Calculated properties

Crystal	Symmetry	Method	Result
BaAgZn₂	R3m, #160	DFT (PBEsol)	lowest optical phonon at the zone centre (negative if imaginary) 51.52 cm⁻¹; resistivity from phonons at 300 K (in the basal plane) 27.32 μΩ cm; resistivity from phonons at 300 K (along c) 98.18 μΩ cm; electron-phonon coupling constant λ 0.802; electrons' mean free path at 300 K 4.221 nm
CaAlSn	P6₃/mmc, #194	DFT (r2SCAN)	field gradient Vzz (Al) 1.07 ×10²¹ V/m²; field gradient's asymmetry (Al) 0.00; quadrupole coupling size (Al) 3.79 MHz; highest NQR line (Al) 1.14 MHz; field gradient Vzz (Sn) -6.39 ×10²¹ V/m²; field gradient's asymmetry (Sn) 0.00